DFT results

r²SCAN predicts that BaCa2Zn2Si2 [#166] has a formation enthalpy of -0.4 eV atom⁻¹.
r²SCAN gives ordered AgGa0.75Al0.25 [#12] a 3p orbital population per Al atom (occupied states) of 2.3 and an E_F-referenced center of mass of the occupied Al 3p partial DOS of -4.15 eV.